Simulation summary

1. Ag3AuS2 (R32), (10-11)-oriented surface, Ag termination above S, from the bulk band edges: HSE06 hybrid DFT VBM depth below vacuum 6.22 eV
2. LaTe3Y (Cmcm), (011)-oriented surface, Te termination above Te and Te, from the bulk band edges: HSE06 hybrid DFT VBM depth below vacuum 5.57 eV